Computed values

Q: What does DFT-PBEsol give for cubic HgPb$_{3}$S$_{4}$ (Pm$\bar{3}$m)?
A: The volume of the conventional unit cell (8 atoms) is 195.1 Å³.

Task: estimate the r2SCAN+D4 result for LuTeF7 (Cmme).
Answer: conventional cell volume 510.1 Å³ and number of atoms in the cell 36

Q: What does DFT-PBEsol give for monoclinic ordered Hg$_{0.5}$Zn$_{0.5}$S (Cm)?
A: The unit cell volume (16 atoms) is 352.3 Å³.

Q: What does DFT-r2SCAN give for LaMg3 (Fm-3m)?
A: The volume of the unit cell is 422.1 Å³ and the number of formula units Z is 4.

Q: What does r2SCAN-L give for cubic Ti$_{3}$SnO$_{8}$ (P$\bar{4}$3m)?
A: The volume of the unit cell (12 atoms) is 118.1 Å³.

Q: What does DFT-PBEsol give for Zn5HgSe4Te2 (P31m)?
A: The conventional cell volume (12 atoms) is 302.3 Å³.

Task: estimate the DFT (LDA) result for orthorhombic SnPbSeTe (Pmn2$_{1}$).
Answer: unit cell volume 230.0 Å³ and number of atoms in the cell 8

Task: estimate the MACE-MPA-0+D3(BJ) (machine-learned potential) result for tetragonal SnCdO$_{2}$ (P4mm).
Answer: unit cell volume 64.23 Å³ and number of atoms in the cell 4